DFT results

We ran r²SCAN+rVV10 with HSE06 band edges on interstitial H in galena (PbS) [Fm-3m] and found that its transition level above valence band (+1/-1) is 0.69 eV and its transition level below conduction band (+1/-1) is 0.12 eV.

We ran DFT-r2SCAN on cubic Mg3Pd2Ga [#227] and found that its electrons per atom (filled shells, Pd 4d) is 9.5, its band centre from the Fermi level (filled shells, Pd 4d) is -3.38 eV, its electrons per atom (filled shells, Ga 4s) is 1.4, its band centre from the Fermi level (filled shells, Ga 4s) is -6.50 eV, its electrons per atom (filled shells, Ga 4p) is 2.7 and its band centre from the Fermi level (filled shells, Ga 4p) is -3.38 eV.

We ran DFT-r2SCAN on monoclinic Sc4Mn2Cu3C3 [#15] and found that its formation energy is -0.29 eV per atom.

When trigonal Li2PrIrH8 [#164] is calculated with DFT-r2SCAN, the distance to the next valence band is 0.83 eV.

When tetragonal Y2Rh4AlGe3 [#115] is calculated with DFT-r2SCAN, the field gradient Vzz (Y) is 2.82 ×10²¹ V/m², the field gradient's asymmetry (Y) is 0.61, the field gradient Vzz (Al) is -1.28 ×10²¹ V/m², the field gradient's asymmetry (Al) is 0.00, the quadrupole coupling size (Al) is 4.53 MHz and the highest NQR line (Al) is 1.36 MHz.

We ran DFT-PBEsol on monoclinic AmI2 [#14] and found that its net magnetic moment is 2.33 μB per atom.

We ran DFT-r2SCAN on tetragonal ScCo4Zn8 [#139] and found that its states at the Fermi level is 0.41 per eV per atom.

We ran r²SCAN+rVV10 on monoclinic MgCdInCl5 [#15] and found that its mean Bader charge (Mg) is 1.75 e, its mean Bader charge (Cd) is 1.18 e, its mean Bader charge (In) is 0.82 e and its mean Bader charge (Cl) is -0.75 e.